Computed values

DFT-r2SCAN run on BaIrGeO6 [P312] (remark: other calculations of this phase find no net moment) finished: M_tot = 2.97 μB per formula unit
DFT-r2SCAN run on Nb2C [P-3m1] finished: magnetic moment = 0.00 μB per formula unit